r²SCAN predicts that Rh2B (Pnnm) has a distance to the convex hull of 19 meV/atom, a cohesive energy E_c of 5.99 eV/atom, a density of states at the Fermi energy of 0.74 per eV per atom, an unrenormalised electronic heat capacity coefficient of 5.25 mJ/(mol K²) and a volumetric mass density of 10.05 g/cm^3.
PBEsol+DMFT predicts that Sc2TiNbGe2 (P-4m2) has a linear specific heat coefficient γ of 14.592 mJ/(mol K²).
r²SCAN+rVV10 gives amorphous Si oxynitride with 29% N (remark: a learned potential made the glass; the cells have voids) a S_vib(300 K) of 1.52 k_B per atom and a zero-point energy per atom of 107 meV/atom.
r²SCAN+U+rVV10 gives VO₂Te (C2/m, no. 12) a distance to the convex hull of 303 meV/atom, a density of states at the Fermi energy of 0.30 per eV per atom, an unrenormalised electronic heat capacity coefficient of 2.80 mJ/(mol K²), a volumetric mass density of 5.45 g/cm^3 and a heat of formation with spin-orbit effects included of -1.556 eV/atom.
r²SCAN gives Mo5RhIr4 (P4/mmm) a distance to the convex hull of 21 meV/atom, a cohesive energy E_c of 6.50 eV/atom, a density of states at the Fermi energy of 0.46 per eV per atom, an unrenormalised electronic heat capacity coefficient of 10.8 mJ/(mol K²), a volumetric mass density of 15.27 g/cm^3 and a heat of formation with spin-orbit effects included of -0.289 eV/atom.
r²SCAN+rVV10 predicts that YbI₂ (P-3m1, no. 164) has a molar heat capacity at constant volume at 50 K of 48.9 J/(mol K), a molar heat capacity at constant volume at 100 K of 66.3 J/(mol K), a molar heat capacity at constant volume at 200 K of 72.6 J/(mol K), a molar heat capacity at constant volume at 298 K of 73.8 J/(mol K), a molar heat capacity at constant volume at 600 K of 74.7 J/(mol K) and a molar heat capacity at constant volume at 1000 K of 74.7 J/(mol K).
r²SCAN gives Nd₃NiAlS₇ (P6₃, no. 173) an entropy of lattice vibrations at 50 K of 36 J/(mol K), an entropy of lattice vibrations at 100 K of 115 J/(mol K), an entropy of lattice vibrations at 200 K of 258 J/(mol K), an entropy of lattice vibrations at 298 K of 361 J/(mol K), an entropy of lattice vibrations at 600 K of 560 J/(mol K) and an entropy of lattice vibrations at 1000 K of 710 J/(mol K).
PBEsol+DMFT predicts that Ir₄CoRu₄ (Imm2, no. 44) has a linear specific heat coefficient γ of 23.850 mJ/(mol K²).